Simulation summary

1. ordered Sr0.5Ca0.5Bi3 [P4/mmm]: r²SCAN+rVV10 states at Fermi level with spin-orbit coupling 0.46 per eV per atom
2. Ta3AlB8 [P6/mmm]: r²SCAN states at Fermi level with spin-orbit coupling 0.23 per eV per atom, cohesive energy with spin-orbit coupling 6.82 eV/atom
3. Rh5PtGa4 [P4/mmm]: r²SCAN states at Fermi level with spin-orbit coupling 0.64 per eV per atom
4. ordered Ga0.5Al0.5Sb0.5As0.5 [R3m]: r²SCAN+rVV10 states at Fermi level with spin-orbit coupling 0.00 per eV per atom
5. ScPtP [P21/m]: r²SCAN states at Fermi level with spin-orbit coupling 0.20 per eV per atom, cohesive energy with spin-orbit coupling 5.51 eV/atom
6. BaCa2LaTe4 [P2/m]: r²SCAN+rVV10 states at Fermi level with spin-orbit coupling 0.32 per eV per atom
7. CaEuPb2 [P4/mmm]: r²SCAN states at Fermi level with spin-orbit coupling 0.42 per eV per atom
8. HfWGa [Pmmn]: r²SCAN states at Fermi level with spin-orbit coupling 0.40 per eV per atom
9. NH4At2 [P4_2/nmc]: r²SCAN+rVV10 states at Fermi level with spin-orbit coupling 0.08 per eV per atom
10. YSc3Hf2N6 [C2/m]: r²SCAN states at Fermi level with spin-orbit coupling 0.18 per eV per atom, cohesive energy with spin-orbit coupling 6.82 eV/atom
11. DyAu3Al7 [R-3c]: r²SCAN states at Fermi level with spin-orbit coupling 0.18 per eV per atom
12. ordered Ba1.5Sr0.5Sb [Immm]: r²SCAN+rVV10 states at Fermi level with spin-orbit coupling 0.51 per eV per atom
13. CuFeCrTe4 [P4122]: r²SCAN states at Fermi level with spin-orbit coupling 0.44 per eV per atom
14. cubic rhenium trioxide [Pm-3m]: r²SCAN states at Fermi level with spin-orbit coupling 0.21 per eV per atom
15. ordered BaCuSb0.5P0.5 [P-6m2]: r²SCAN+rVV10 states at Fermi level with spin-orbit coupling 0.16 per eV per atom
16. YNiHf2N4 [Cmcm]: r²SCAN states at Fermi level with spin-orbit coupling 0.21 per eV per atom, cohesive energy with spin-orbit coupling 6.52 eV/atom
17. HfNi15Al4 [P4/mmm]: r²SCAN states at Fermi level with spin-orbit coupling 0.56 per eV per atom, cohesive energy with spin-orbit coupling 4.88 eV/atom
18. Nb13Au3 [Amm2]: r²SCAN states at Fermi level with spin-orbit coupling 0.75 per eV per atom
19. Zr3Rh2AuAl3 [P-62m]: r²SCAN states at Fermi level with spin-orbit coupling 0.23 per eV per atom
20. Na3YPa2Te6 [C2/m]: r²SCAN+rVV10 states at Fermi level with spin-orbit coupling 0.54 per eV per atom
21. Ta2V3Si [P63/mmc]: r²SCAN states at Fermi level with spin-orbit coupling 0.93 per eV per atom, cohesive energy with spin-orbit coupling 5.97 eV/atom
22. SrMgPt2In [I-4m2]: r²SCAN states at Fermi level with spin-orbit coupling 0.40 per eV per atom
23. Cu5Au4Ga [P-1]: r²SCAN states at Fermi level with spin-orbit coupling 0.29 per eV per atom
24. MnPt3Te8 [R-3m]: r²SCAN+rVV10 states at Fermi level with spin-orbit coupling 0.32 per eV per atom